Simulation summary

Within r2SCAN+rVV10, K2MgSn2S6 [C2/m] (at 600 K) is found to have a median phonon mean free path for heat conduction of 9.5 nm, a thermal-conductivity-weighted median phonon group velocity of 2.7 km/s and a median lifetime of the phonons responsible for heat conduction of 3.3 ps.
Within HSE12s, Ca2La4Sn2CN [I4/mmm, tetragonal] is found to have a density of electronic states g(E) within roughly 0.4 eV on either side of the Fermi level of 0.266 states/eV per atom, a polycrystalline shear modulus in the Voigt-Reuss-Hill approximation of 50.34 GPa, a Young's modulus E in the Hill approximation of 121.0 GPa, a maximum zone-centre phonon frequency ω_max of the modelled cell of 414.4 1/cm, a Poisson's ratio (Hill) of 0.202 and a longitudinal sound speed in the polycrystalline material of 4.898 km/s.
Within r2SCAN+rVV10, MgI2(0001) deposited on hexagonal CdS(11-20), fit 3 is found to have a work of separation per unit area of 0.181 J/m², a shortest distance across the interface of 3.63 Å and a potential step due to the interface dipole of -0.197 eV.
LiTcF6 [Fm-3m, cubic] was studied in r²SCAN, where its technetium site moment equals 1.10 Bohr magnetons and its fluorine site moment equals 0.05 Bohr magnetons.
A 2D sheet of OsOCl2 [Immm, orthorhombic] (thickness 1 layer) was studied in rVV10, where its cleavage energy equals 0.36 J/m².
NbRh on InGaAs2(110) was studied in r2SCAN with HSE06 band edges (remark: this method failed its lab check), where its n-type barrier height equals -0.06 eV and its p-type barrier height equals 0.58 eV.
P-3m1 SrMg2As2(0001) on R-3m YOF(0001), fit 3 was studied in r2SCAN+rVV10 with HSE06 band edges, where its valence band step from YOF to SrMg2As2 equals 4.56 eV and its conduction band step from YOF to SrMg2As2 equals -0.245 eV.
O on Se's site in OsSbSe [P21/c] was studied in r2SCAN with HSE06 band edges (remark: further charges may be stable), where its ZPL (h⁺ capture at q = -2) equals 1.18 eV, its relaxation energy for hole capture in charge state -2 equals 0.33 eV, its average vibrational quantum for hole capture by a center of charge -2 equals 17 meV, its lower bound on the HR factor for hole capture at charge -2 equals 19.2, its classical activation barrier to radiationless hole capture at a centre of charge -2 equals 0.56 eV and its emission peak energy for radiative hole capture in charge state -2 equals 0.86 eV.
Y3Mo2N6 [I4/mmm, tetragonal] was studied in r²SCAN, where its average atomic basin volume of yttrium from Bader analysis equals 13.3 Å3, its average atomic basin volume of molybdenum from Bader analysis equals 11.3 Å3 and its average atomic basin volume of nitrogen from Bader analysis equals 13.5 Å3.
Cs4Ac3YTe8 [C2/m, monoclinic] was studied in r²SCAN, where its average distance from Ac to its 6 nearest neighbors equals 3.347 Å and its average distance from Y to its 6 nearest neighbors equals 3.179 Å.
Within r²SCAN, Ta2NbMoB4 [Amm2, orthorhombic] is found to have a formation energy of -0.79 eV/atom.
Ba2ScZrO6 [Fm-3m, cubic] was studied in r²SCAN, where its magnetisation μ_0M equals 0.079 T and its degree of spin polarisation at the Fermi energy equals -99 %.
Within r2SCAN+rVV10, Ba4Bi3 [I-43d] is found to have a formation energy of -1.17 eV/atom.
Within r²SCAN, LiYMo2O8 [P-1, triclinic] is found to have an average atomic basin volume of lithium from Bader analysis of 3.5 Å3, an average atomic basin volume of yttrium from Bader analysis of 11.9 Å3, an average atomic basin volume of molybdenum from Bader analysis of 9.8 Å3 and an average atomic basin volume of oxygen from Bader analysis of 14.9 Å3.
Within r2SCAN+rVV10, CrN(100) deposited on CuInTe2(103) is found to have a work of separation per unit area of 0.94 J/m², a shortest distance across the interface of 1.95 Å and a potential step due to the interface dipole of -0.87 eV.
BaIn2P2 [P2_1/m, monoclinic] was studied in r2SCAN+rVV10, where its calculated band gap E_g equals 0.69 eV.
NaAcFeH6 [P3m1] was studied in PBEsol (remark: doubtful), where its harmonic mean of the directional hole effective masses equals 7.671 m₀.
Within DD-RSH-CAM, As on Se's site in CsAsSe2 [Pbca] (site 8c at 0.02 0.63 0.72) is found to have a trap level E_t − E_v (+/0) of 0.74 eV, a trap depth E_c − E_t (+/0) of 1.77 eV, a trap level E_t − E_v (0/−) of 1.30 eV and a trap depth E_c − E_t (0/−) of 1.21 eV.
The (10-14) surface of TlBiSe2 [R-3m] was studied in r2SCAN+rVV10, where its surface energy equals 0.38 J/m².
Within r2SCAN-L, MoC [Cmcm, orthorhombic] is found to have an atomic volume of 11.3 Å3/atom.
Ta3VRu [C2/m, monoclinic] was studied in r²SCAN, where its magnitude of the V spin magnetic moment with spin-orbit coupling equals 0.20 Bohr magnetons.
Bi2Te3-type In2Te3 (+2.25% strain along [11-20], no Poisson relaxation) was studied in r2SCAN+D3(BJ), where its density of electronic states g(E) within roughly 0.2 eV on either side of the Fermi level equals 0.226 states/eV per atom, its strain energy equals 3.565 meV atom⁻¹ and its uniaxial tensile stress (negative in compression) equals 1.617 GPa.
SrEuGeSe4 [Ama2, orthorhombic] was studied in HSE06, where its calculated band gap E_g equals 1.89 eV.
Al substituting for Nb in NbIr3 [Pm-3m] (1 in 8) was studied in OFR2 (remark: doubtful), where its substitution energy E_sub equals 0.68 eV.
Within r²SCAN, LaYRhPt [Amm2, orthorhombic] is found to have a L* (CIELAB colour) of 77, a CIE 1976 a* coordinate of 0.00, a b* (CIELAB color) of 1 and a metric chroma C*_ab of 1.
AuGeAs [C2, monoclinic] (temp. 600 K) was studied in r²SCAN, where its cubic anharmonic force as a percentage of the harmonic force at classical thermal displacements equals 21, its percentage of the inverse lifetime of heat-carrying phonons due to four-phonon collisions equals 14 and its tunnelling contribution as a percentage of thermal conductivity equals 1.
Zr5GaSb2 [I4/mcm, tetragonal] was studied in r²SCAN, where its bare plasma frequency ω_pl equals 2.80 eV, its rms electron group velocity at E_F equals 3.56 ×10⁵ m/s, its λ × ρ_0 equals 24.2 ×10⁻¹⁶ Ω m², its min. plasma freq. equals 1.99 eV, its maximum Drude plasma frequency equals 3.94 eV and its product of bulk resistivity and mean free path (ρ_0λ) along the optimal axis equals 13.5 ×10⁻¹⁶ Ω m².
Within r2SCAN+U, CuMnCr2O6 [R3, rhombohedral] is found to have a formation energy of -1.88 eV/atom.
La2RuAgZn [P2_1/m, monoclinic] was studied in r²SCAN, where its elastic constant C46 equals -1.7 GPa.
V_Si migration in hexagonal WSi2 (path: the easiest) was studied in r2SCAN on a learned potential's paths, where its migration barrier equals 0.47 eV.
Within r2SCAN+rVV10, Sb2Te(0001) deposited on PbTi3O7(001) (remark: this method failed a lab check: work of separation) is found to have a work of separation per unit area of 0.355 J/m².
Within HSE06, SnHg5S3TeSe2 [Cm, monoclinic] is found to have a calculated band gap E_g of 0.00 eV.